Simulation summary

With r2SCAN+rVV10 with HSE06 band edges, we obtain for the TiC(100)/hexagonal GaN(10-10) contact (remark: this method failed a lab check: a barrier's change between two metals on one substrate) an electron barrier of 1.09 eV and a hole barrier of 2.11 eV.
Calculations on orthorhombic Zr3N2O3 [Cmcm] with HSE yield a calculated band gap of 4.08 eV.